Calculated properties

[an index that was given by hand] MgB9N [R-3m], gap: HSE06, wavelength: 1310, height: 262 (remark: with an index that was given by hand): least pitch of two waveguides at 1310 nm = 1232 nm, highest principal refractive index at 1310 nm = 2.71